Simulation summary

r²SCAN+rVV10 gives Cd3 Se4 Te1 Zn2 (space group Imm2) a unit cell volume of 536.8 Å³ and a number of atoms in the cell of 20. r2SCAN predicts that Fe1 Ni1 Pd1 Pt1 (space group Pmmm) has a unit cell volume of 53.60 Å³, a number of atoms in the cell of 4 and a volume per atom of 13.40 Å³.